compound	symmetry	method	result
BiSe2	C2/m	r²SCAN+rVV10	gap slope with pressure -59.6 meV/GPa; theoretical gap slope with log volume 1.63 eV; theoretical least direct gap slope with log volume 1.10 eV; hydrostatic bulk modulus 27.3 GPa
La3NiGeS7	P1	DFT-r2SCAN	gap slope with pressure -13.6 meV/GPa; theoretical gap slope with log volume 0.87 eV; theoretical least direct gap slope with log volume 0.67 eV; log moment slope with log volume 0.37; hydrostatic bulk modulus 64.0 GPa
C6H10Ag2I2N2S2	P-1	r²SCAN+rVV10	gap slope with pressure -74.9 meV/GPa; theoretical gap slope with log volume 1.08 eV; theoretical least direct gap slope with log volume 0.82 eV; hydrostatic bulk modulus 14.4 GPa
C20H24F6N6O2Si	P-1	r²SCAN+rVV10	gap slope with pressure -59.1 meV/GPa; theoretical gap slope with log volume 1.05 eV; theoretical least direct gap slope with log volume 0.85 eV; hydrostatic bulk modulus 17.8 GPa
C16H14N2O4	P-1	r²SCAN+rVV10	gap slope with pressure -124 meV/GPa; theoretical gap slope with log volume 1.74 eV; theoretical least direct gap slope with log volume 1.74 eV; hydrostatic bulk modulus 14.0 GPa
Sr2MgWO6	C2/m	DFT-r2SCAN	gap slope with pressure 9.6 meV/GPa; theoretical gap slope with log volume -1.39 eV; theoretical least direct gap slope with log volume -1.42 eV; hydrostatic bulk modulus 144 GPa
Cu2InAlTe4	I-42m	r²SCAN+rVV10	gap slope with pressure 44.7 meV/GPa; theoretical gap slope with log volume -2.49 eV; theoretical least direct gap slope with log volume -3.47 eV; hydrostatic bulk modulus 55.8 GPa
CuV3O8	P-1	DFT-r2SCAN	gap slope with pressure -14.9 meV/GPa; theoretical gap slope with log volume 0.53 eV; theoretical least direct gap slope with log volume -0.39 eV; log moment slope with log volume -0.12; hydrostatic bulk modulus 35.7 GPa